DFT results

| crystal | space group | system | theory | theoretical energy gap [eV] |
|---|---|---|---|---|
| In4Ga2Te3Se3 | P3m1, no. 156 | at 8 GPa | rev-vdW-DF2 | 0.16 |
| NaAlSiO4 | I-4, no. 82 | - | DSH | 9.47 |
| C10H2F4O2S | P-1, no. 2 | - | GW (G0W0 from r2SCAN) | 5.52 |
| AcTcO4F2 | P1 | - | HSE06 | 4.90 |